Calculated properties

formula	symmetry	functional	remark	result
niobium dinitride (NbN2)	No. 12	DFT (r2SCAN)	-	unit-cell volume (144 atoms) 2215 Å³
W3SnS7Se	P3m1	GFN1-xTB (tight binding)	doubtful: it relaxed to a cell whose proportions differ from the given one's by over 8%	unit-cell volume 206.2 Å³; number of formula units Z 1
aluminium nitride (AlN)	No. 216	PET-OMat-S (machine-learned potential)	-	unit-cell volume (8 atoms) 85.29 Å³
Mg2Cd3SeTe4	No. 160	MACE-MPA-0 (machine-learned potential)	-	unit-cell volume (hexagonal axes) 1035 Å³; number of formula units Z 3